Simulation summary

crystal & space group & functional & result \\
\hline
VIr4Be3 & Pmmn & r²SCAN & unit cell volume (16 atoms) 186.6 Å³ \\
half-Heusler NbFeSb & - & r2SCAN+rVV10 & unit cell volume 206.3 Å³; number of atoms in the cell 12 \\